Q: What does PET-OMAD-S (machine-learned potential) give for Ca2GaSb (Amm2, no. 38)?
A: The unit cell volume is 215.5 Å³ and the number of atoms in the cell is 8.

Task: estimate the Stillinger-Weber (force field) result for CdZn3Te4 (P-43m, no. 215).
Answer: unit cell volume 237.5 Å³, number of formula units Z 1 and volume per atom 29.68 Å³

Q: What does OFR2 give for HfCr2 (Fd-3m, no. 227)?
A: The unit cell volume (Z = 8) is 346.8 Å³ and the volume per atom is 14.45 Å³.

Task: estimate the DFT (r2SCAN) result for spinel CoCr2O4 (Fd-3m).
Answer: unit cell volume 576.8 Å³ and number of atoms in the cell 56